{"compound": "Fe2Co3Pt3", "space_group": "P4mm, #99", "method": "EAM (force field)", "volume of the unit cell [Å³]": 99.04, "number of formula units Z": 1}
{"compound": "Ag2Sn2SiGeSe8", "space_group": "C2, #5", "method": "r²SCAN", "unit-cell volume [Å³]": 825.9, "number of formula units Z": 2, "volume per atom [Å³]": 29.50}
{"compound": "Pd3W4S14", "space_group": "P312, #149", "method": "optB86b-vdW", "unit cell volume (Z = 1) [Å³]": 409.3}
{"compound": "rubidium lead trichloride (RbPbCl3)", "space_group": "Cmcm, #63", "method": "r²SCAN+rVV10", "unit-cell volume (20 atoms) [Å³]": 620.2, "volume per atom [Å³]": 31.01}
{"compound": "P4O7S", "space_group": "Pmn2_1, #31", "method": "r²SCAN+rVV10", "conventional cell volume [Å³]": 333.4, "number of atoms in the cell": 24, "volume per atom [Å³]": 13.89}
{"compound": "SrCaIrPtSn4", "space_group": "Amm2, #38", "method": "HISS", "unit cell volume (16 atoms) [Å³]": 370.9}
{"compound": "Li4ZnO3", "space_group": "I-4m2, #119", "method": "r²SCAN+rVV10", "unit cell volume (Z = 2) [Å³]": 142.2}
{"compound": "WGaAl2", "space_group": "I4/mmm, #139", "method": "r²SCAN+SOC", "volume of the conventional unit cell [Å³]": 119.2, "number of formula units Z": 2}
{"compound": "Bi3AsSe3", "space_group": "P2_1/m, #11", "method": "r²SCAN", "volume of the unit cell [Å³]": 433.0, "number of formula units Z": 2}
{"compound": "PbMg2IBr5", "space_group": "Pm, #6", "method": "PET-OMat-S+D3(BJ) (machine-learned potential)", "volume of the conventional unit cell (18 atoms) [Å³]": 546.1}
{"compound": "RhPd4Pt15", "space_group": "P4/mmm", "method": "r²SCAN", "conventional cell volume [Å³]": 302.8, "number of formula units Z": 1}
{"compound": "Pt3Ni3As2", "space_group": "P-4m2, #115", "method": "PBEsol", "volume of the unit cell [Å³]": 107.3, "number of formula units Z": 1, "volume per atom [Å³]": 13.41}
{"compound": "Na2O", "space_group": "P63mc", "method": "HSE06", "volume of the conventional unit cell (6 atoms) [Å³]": 85.56, "volume per atom [Å³]": 14.26}
{"compound": "Au2ZnSiS4", "space_group": "Pmn2_1, #31", "method": "r²SCAN", "volume of the conventional unit cell [Å³]": 338.5, "number of atoms in the cell": 16, "volume per atom [Å³]": 21.16}
{"compound": "SrMg2InSn", "space_group": "Fmm2, #42", "method": "rMS-RPBEl", "cell volume V (Z = 4) [Å³]": 574.8}
{"compound": "YAlSi", "space_group": "Cmcm", "method": "PBEsol", "cell volume V [Å³]": 229.7, "number of formula units Z": 4, "volume per atom [Å³]": 19.14}
{"compound": "BaCa", "space_group": "Pm-3m, #221", "method": "r²SCAN", "volume of the conventional unit cell [Å³]": 109.3, "number of formula units Z": 1, "volume per atom [Å³]": 54.66}
{"compound": "TiNb2O4", "space_group": "P1, #1", "method": "r²SCAN+U", "unit cell volume [Å³]": 812.1, "number of atoms in the cell": 63, "volume per atom [Å³]": 12.89}
{"compound": "Cu7O3", "space_group": "P2/m, #10", "method": "r²SCAN", "conventional cell volume (80 atoms) [Å³]": 886.4, "volume per atom [Å³]": 11.08}
{"compound": "ZrTi2SnSe8", "space_group": "P2/m, #10", "method": "rev-vdW-DF2", "volume of the conventional unit cell (Z = 1) [Å³]": 287.2}
{"compound": "Ta5Ru3", "space_group": "R-3m, #166", "method": "r²SCAN", "volume of the unit cell (hexagonal axes, 24 atoms) [Å³]": 387.6}
{"compound": "Sc3Zr", "space_group": "P-6m2, #187", "method": "PBEsol", "unit cell volume [Å³]": 93.02, "number of atoms in the cell": 4}
{"compound": "W4Al3InO16", "space_group": "P-1", "method": "r²SCAN", "cell volume V [Å³]": 255.5, "number of formula units Z": 1}
{"compound": "InAl4PSb4", "space_group": "R3m, #160", "method": "HSE06", "unit-cell volume (hexagonal axes, 30 atoms) [Å³]": 855.3}
{"compound": "Rh2GeAs", "space_group": "Pmc2_1, #26", "method": "r²SCAN", "volume of the unit cell (Z = 2) [Å³]": 122.6}
{"compound": "RhSn", "space_group": "P6_3/mmc, #194", "method": "PBEsol", "conventional cell volume [Å³]": 79.15, "number of atoms in the cell": 4}
{"compound": "Y5ZrN6", "space_group": "C2/m, #12", "method": "SevenNet-0 (machine-learned potential)", "unit cell volume [Å³]": 343.9, "number of atoms in the cell": 24}
{"compound": "KNaSe", "space_group": "F-43m, #216", "method": "PBE+D3(BJ)+SOC", "conventional cell volume (Z = 4) [Å³]": 374.1}
{"compound": "Nb3C2", "space_group": "C2/m, #12", "method": "r²SCAN+rVV10", "conventional cell volume (20 atoms) [Å³]": 261.2, "volume per atom [Å³]": 13.06}
{"compound": "Al4P3As", "space_group": "R3m, #160", "method": "PBE", "unit cell volume (hexagonal axes, 24 atoms) [Å³]": 517.4}
{"compound": "MgZnO2", "space_group": "R3m", "method": "PBEsol", "volume of the conventional unit cell (hexagonal axes) [Å³]": 142.3, "number of formula units Z": 3}
{"compound": "CaGeSi", "space_group": "R3m, #160", "method": "MACE-MPA-0 (machine-learned potential)", "volume of the conventional unit cell (hexagonal axes) [Å³]": 204.7, "number of atoms in the cell": 9, "volume per atom [Å³]": 22.75}